Calculated properties

## Au2MoS4 in P21/m, No. 11
r2SCAN+rVV10 results
net magnetic moment: 0.00 μB per formula unit

## Cu3Cd(OH)6Cl2 in R-3m
r2SCAN+rVV10 results
total magnetic moment: 0.00 μB per formula unit

## AuIn5Bi in I4mm, No. 107
r2SCAN results
total spin moment: 0.00 μB per formula unit

## MoN2F4 in P-1, No. 2
HSE06 results
remark: other calculations of this phase find no net moment
magnetic moment per formula unit: 2.00 μB